Crystal, Theory, Remark, Result
"aluminum titanium zirconium bismuth oxide glass (Ti/(Al+Ti+Zr+Bi) = 0.26, Zr/(Al+Ti+Zr+Bi) = 0.13, Bi/(Al+Ti+Zr+Bi) = 0.09)", r2SCAN with HSE06's shift, a learned potential made the glass, calculated Tauc-plot optical bandgap 4.295 eV; n (λ = 633 nm) 2.035
bismuth barium oxide glass (Ba/(Bi+Ba) = 0.36), r2SCAN with HSE06's shift, a learned potential made the glass, calculated Tauc-plot optical bandgap 2.953 eV; n (λ = 633 nm) 2.173
"tantalum titanium niobium oxide glass (Ti/(Ta+Ti+Nb) = 0.37, Nb/(Ta+Ti+Nb) = 0.07)", r2SCAN with HSE06's shift, a learned potential made the glass, calculated Tauc-plot optical bandgap 4.286 eV; n (λ = 633 nm) 2.210
silicon zinc oxide glass (Zn/(Si+Zn) = 0.26), r2SCAN with HSE06's shift, a learned potential made the glass, calculated Tauc-plot optical bandgap 5.099 eV; n (λ = 633 nm) 1.540
"Ge-Se-Te-S glass (26 at.% Se, 26 at.% Te and 21 at.% S, balance Ge)", r2SCAN with HSE06's shift, "a learned potential made the glass; this method failed a lab check: Tauc gap, between like materials", calculated Tauc-plot optical bandgap 1.176 eV
"Sb-Te-Se glass (35 at.% Te and 17 at.% Se, balance Sb)", r2SCAN with HSE06's shift, "a learned potential made the glass; this method failed a lab check: Tauc gap, between like materials", calculated Tauc-plot optical bandgap 0.589 eV
"Ge-S-As glass (33 at.% S and 30 at.% As, balance Ge)", r2SCAN with HSE06's shift, "a learned potential made the glass; this method failed a lab check: Tauc gap, between like materials", calculated Tauc-plot optical bandgap 0.913 eV
"SiBON glass (29.3 at.% Si, 7.8 at.% B, 47.8 at.% O and 15.1 at.% N)", r2SCAN with HSE06's shift, a learned potential made the glass, calculated Tauc-plot optical bandgap 5.474 eV; n (λ = 633 nm) 1.570